First-principles data

r2SCAN meta-GGA gives Zn6Cu6Y (Immm) an interband ε2 (3 eV) of 7.2 and an interband ε2 (5 eV) of 6.7. DFT (PBEsol) predicts that CuBSeS (P-4) (2/2 SL) has a transverse speed of sound in a polycrystal of 3.387 km/s and an elastic Debye temperature of 454.1 K. r2SCAN+rVV10 predicts that Pt3MnO8 (R-3m) (at a temperature of 600 K) has a median speed (heat carriers along the worst direction) of 1.2 km/s and a median lifetime (heat carriers along the worst direction) of 27 ps. r2SCAN+rVV10 with HSE06 band edges gives Te on the Zn site (Te_Zn) in ZnCdTe2 (R3m) a zero phonon line (hole capture at charge -1) of 1.16 eV, a relaxation energy (hole capture at charge -1) of 0.65 eV, a mean phonon energy (hole capture at charge -1) of 10 meV, a lower bound on the Huang Rhys factor (hole capture at charge -1) of 68.3, a classical barrier to nonradiative capture (hole capture at charge -1) of 0.10 eV and an emission peak if radiative (hole capture at charge -1) of 0.50 eV. r2SCAN meta-GGA gives Mg4CuZn2 (R-3m) an electrons per atom (filled shells, Cu 3d) of 9.9, a band centre from the Fermi level (filled shells, Cu 3d) of -3.25 eV, an electrons per atom (filled shells, Zn 3d) of 10 and a band centre from the Fermi level (filled shells, Zn 3d) of -7.71 eV. r2SCAN meta-GGA gives beta-AlLi5O4 (at a temperature of 300 K) a lattice thermal conductivity (a) of 10 W/(m K), a lattice thermal conductivity (b) of 7.7 W/(m K) and a lattice thermal conductivity (c) of 9.1 W/(m K). r2SCAN+SOC predicts that electron transport in YBa2O3F (P4/nmm) has a highest power factor over relaxation time (300 K) of 4.0 ×10¹⁰ W/(m K² s), a highest power factor over relaxation time (600 K) of 8.4 ×10¹⁰ W/(m K² s) and a highest power factor over relaxation time (900 K) of 13 ×10¹⁰ W/(m K² s). r2SCAN meta-GGA gives Mn4Sr7O13 (P2_1/c) a shear modulus of 56 GPa and a Young's modulus of 140 GPa.